We ran r²SCAN+rVV10 on an I4/mmm indium(101)/P3̄c1 Mg₄Ta₂O₉(0001) stack and found that its shortest film–substrate distance is 2.40 Å and its potential step due to the interface dipole is 0.971 eV.
When Sr₂Au₉Zn₃ (C222) is calculated with r2SCAN, the number of electrons in occupied 5d states per Au atom is 9.8, the mean energy of the filled gold 5d states measured from the Fermi level is -4.56 eV, the number of electrons in occupied 3d states per Zn atom is 10 and the mean energy of the filled zinc 3d states measured from the Fermi level is -7.53 eV.
We ran r2SCAN on Y₃AuGa₃Ge₂ (P6̄2m) and found that its Bader volume averaged over Y sites is 16.2 Å3, its Bader volume averaged over Au sites is 24.8 Å3, its Bader volume averaged over Ga sites is 19.1 Å3 and its Bader volume averaged over Ge sites is 26.5 Å3.
We ran r2SCAN on Gd5C6Cl3 (C2/m) and found that its gadolinium 5d density of states at the Fermi energy per eV per gadolinium atom is 0.36, its gadolinium 4f density of states at the Fermi energy per eV per gadolinium atom is 0.058, its carbon 2p density of states at the Fermi energy per eV per carbon atom is 0.18 and its chlorine 3p density of states at the Fermi energy per eV per chlorine atom is 0.026.
When K₅Bi₄ (C2/m) is calculated with r²SCAN+rVV10, the V/N is 41 A^3/atom.
We ran r²SCAN, from the Fermi surface on EuPd₂Al₃ (P6/mmm) and found that its average plasma frequency ωp is 3.84 eV.
We ran r2SCAN on La₂Ga₄Al₃ (Cmce) and found that its V/N is 21 A^3/atom.
When a Ni atom occupying an In lattice site in 2H-indium(III) arsenide (at the allowed chemical potentials that minimize its formation energy) is calculated with r²SCAN+rVV10 with HSE06 band edges, the formation energy (charge +2, Fermi level at VBM) is 2.34 eV, the formation energy (charge 0, Fermi level at VBM) is 1.76 eV, the formation energy (charge -1, Fermi level at VBM) is 2.02 eV and the formation energy (charge -2, Fermi level at VBM) is 3.07 eV.
We ran r²SCAN with HSE06 band edges on the Mo self-interstitial in Y₂Mo₄O₁₅ (P2₁/c) and found that its transition level ε(3+/2+) measured from the VBM is 3.25 eV and its transition level ε(3+/2+) measured down from the CBM is 1.55 eV.
When Cs₃B₃Se₁₀ (P1̄) is calculated with HSE06, the theoretical Eg is 2.7 eV.
When Ti₃Os₂Bi₂ (I4/mmm) is calculated with r2SCAN, the bulk modulus K is 61 GPa.
We ran r2SCAN on Zr₃TiRu₄ (Pmmm) and found that its zirconium 4d density of states at the Fermi energy per eV per zirconium atom is 0.22, its titanium 3d density of states at the Fermi energy per eV per titanium atom is 0.34 and its ruthenium 4d density of states at the Fermi energy per eV per ruthenium atom is 0.16.